LiLa$_4$CuO$_8$ (Cmmm, No. 65) | r2SCAN shifted to the HSE06 gap | direct absorption onset at α = 1 μm⁻¹: 2.91 eV | calculated absorption onset energy minus bandgap: 0.27 eV | direct absorption onset at α = 10 μm⁻¹: 3.80 eV | α at 589 nm (direct transitions only): 0.00 per μm | theoretical maximum power conversion efficiency of a 0.5 μm thick solar cell from direct absorption: 4.6 %
RbPaOBr$_4$ (C2/m, No. 12) | r2SCAN+rVV10 shifted to the HSE06 gap | direct absorption onset at α = 1 μm⁻¹: 4.11 eV | calculated absorption onset energy minus bandgap: 0.36 eV | direct absorption onset at α = 10 μm⁻¹: 4.23 eV | α at 589 nm (direct transitions only): 0.00 per μm | theoretical maximum power conversion efficiency of a 0.5 μm thick solar cell from direct absorption: 0.0 %
CsV$_2$SbO$_8$ (P$\bar{3}$, No. 147) | r2SCAN shifted to the HSE06 gap | direct absorption onset at α = 1 μm⁻¹: 4.59 eV | calculated absorption onset energy minus bandgap: 0.12 eV | direct absorption onset at α = 10 μm⁻¹: 5.19 eV | α at 589 nm (direct transitions only): 0.00 per μm | theoretical maximum power conversion efficiency of a 0.5 μm thick solar cell from direct absorption: 0.0 %
Na$_4$PdGeO$_6$ (C2, No. 5) | r2SCAN shifted to the HSE06 gap | direct absorption onset at α = 1 μm⁻¹: 3.41 eV | calculated absorption onset energy minus bandgap: 0.09 eV | direct absorption onset at α = 10 μm⁻¹: 3.58 eV | α at 589 nm (direct transitions only): 0.00 per μm | theoretical maximum power conversion efficiency of a 0.5 μm thick solar cell from direct absorption: 1.6 %
La$_3$Mg$_2$TaO$_9$ (P2$_1$/c, No. 14) | r2SCAN shifted to the HSE06 gap | direct absorption onset at α = 1 μm⁻¹: 5.60 eV | calculated absorption onset energy minus bandgap: 0.30 eV | direct absorption onset at α = 10 μm⁻¹: 5.95 eV | α at 589 nm (direct transitions only): 0.00 per μm | theoretical maximum power conversion efficiency of a 0.5 μm thick solar cell from direct absorption: 0.0 %
β-GeS$_2$ (P2$_1$/c, No. 14) | r2SCAN+rVV10 shifted to the HSE06 gap | direct absorption onset at α = 1 μm⁻¹: 3.72 eV | calculated absorption onset energy minus bandgap: 0.25 eV | direct absorption onset at α = 10 μm⁻¹: 4.08 eV | α at 589 nm (direct transitions only): 0.00 per μm | theoretical maximum power conversion efficiency of a 0.5 μm thick solar cell from direct absorption: 0.7 %
La2ZnVO6 (P21/c) | r2SCAN+U shifted to the HSE06 gap | direct absorption onset at α = 1 μm⁻¹: 3.07 eV | calculated absorption onset energy minus bandgap: 0.18 eV | direct absorption onset at α = 10 μm⁻¹: 4.38 eV | α at 589 nm (direct transitions only): 0.00 per μm | theoretical maximum power conversion efficiency of a 0.5 μm thick solar cell from direct absorption: 1.6 %
CsCaCuBr$_4$ (P2$_1$/m, No. 11) | r2SCAN+rVV10 shifted to the HSE06 gap | direct absorption onset at α = 1 μm⁻¹: 4.46 eV | calculated absorption onset energy minus bandgap: 0.34 eV | direct absorption onset at α = 10 μm⁻¹: 5.29 eV | α at 589 nm (direct transitions only): 0.00 per μm | theoretical maximum power conversion efficiency of a 0.5 μm thick solar cell from direct absorption: 0.0 %
Cs$_3$SrCd$_2$F$_9$ (P$\bar{3}$m1, No. 164) | r2SCAN shifted to the HSE06 gap | direct absorption onset at α = 1 μm⁻¹: 7.06 eV | calculated absorption onset energy minus bandgap: 0.63 eV | direct absorption onset at α = 10 μm⁻¹: 7.75 eV | α at 589 nm (direct transitions only): 0.00 per μm | theoretical maximum power conversion efficiency of a 0.5 μm thick solar cell from direct absorption: 0.0 %
BiBS$_3$O$_{12}$ (C2/c, No. 15) | r2SCAN shifted to the HSE06 gap + spin-orbit coupling | direct absorption onset at α = 1 μm⁻¹: 4.99 eV | calculated absorption onset energy minus bandgap: 0.02 eV | direct absorption onset at α = 10 μm⁻¹: 5.07 eV | α at 589 nm (direct transitions only): 0.00 per μm | theoretical maximum power conversion efficiency of a 0.5 μm thick solar cell from direct absorption: 0.0 %
C$_{12}$H$_{16}$N$_2$O$_3$ (P$\bar{1}$, No. 2) | r2SCAN+rVV10 shifted to the HSE06 gap | direct absorption onset at α = 1 μm⁻¹: 5.52 eV | calculated absorption onset energy minus bandgap: 0.11 eV | direct absorption onset at α = 10 μm⁻¹: 5.58 eV | α at 589 nm (direct transitions only): 0.00 per μm | theoretical maximum power conversion efficiency of a 0.5 μm thick solar cell from direct absorption: 0.0 %
KAlVF$_6$ (Imma, No. 74) | r2SCAN+U shifted to the HSE06 gap | direct absorption onset at α = 1 μm⁻¹: 5.19 eV | calculated absorption onset energy minus bandgap: 1.66 eV | direct absorption onset at α = 10 μm⁻¹: 9.67 eV | α at 589 nm (direct transitions only): 0.00 per μm | theoretical maximum power conversion efficiency of a 0.5 μm thick solar cell from direct absorption: 0.0 %
Na$_2$ZnNiF$_6$ (P2$_1$/c, No. 14) | r2SCAN+U shifted to the HSE06 gap | direct absorption onset at α = 1 μm⁻¹: 6.62 eV | calculated absorption onset energy minus bandgap: 0.41 eV | direct absorption onset at α = 10 μm⁻¹: 7.51 eV | α at 589 nm (direct transitions only): 0.00 per μm | theoretical maximum power conversion efficiency of a 0.5 μm thick solar cell from direct absorption: 0.0 %
La2Te4O11 (C2/c) | r2SCAN shifted to the HSE06 gap | direct absorption onset at α = 1 μm⁻¹: 4.87 eV | calculated absorption onset energy minus bandgap: 0.18 eV | direct absorption onset at α = 10 μm⁻¹: 4.99 eV | α at 589 nm (direct transitions only): 0.00 per μm | theoretical maximum power conversion efficiency of a 0.5 μm thick solar cell from direct absorption: 0.0 %
C$_{20}$H$_{34}$N$_6$NiO$_4$ (P$\bar{1}$, No. 2) | r2SCAN+rVV10 shifted to the HSE06 gap | direct absorption onset at α = 1 μm⁻¹: 3.02 eV | calculated absorption onset energy minus bandgap: 0.06 eV | direct absorption onset at α = 10 μm⁻¹: 5.67 eV | α at 589 nm (direct transitions only): 0.00 per μm | theoretical maximum power conversion efficiency of a 0.5 μm thick solar cell from direct absorption: 1.0 %
NaTl2InCl6 (P21/c) | r2SCAN+rVV10 shifted to the HSE06 gap | direct absorption onset at α = 1 μm⁻¹: 4.64 eV | calculated absorption onset energy minus bandgap: 0.44 eV | direct absorption onset at α = 10 μm⁻¹: 5.61 eV | α at 589 nm (direct transitions only): 0.00 per μm | theoretical maximum power conversion efficiency of a 0.5 μm thick solar cell from direct absorption: 0.0 %